Calculated properties

| formula | symmetry | system | theory | wire-grid extinction ratio at 248 nm [dB] | wire-grid transmittance at 248 nm [%] |
|---|---|---|---|---|---|
| Zr3Ni4As4 | Pm, no. 6 | gap: HSE06, wavelength: 248, period: 100, width: 30, height: 150 | Meep, on PBEsol | 33.3 | 45 |
| AgCr3O8 | C2/m | - | Meep, on r2SCAN+U with the gap of HSE06 | 32.8 | 45 |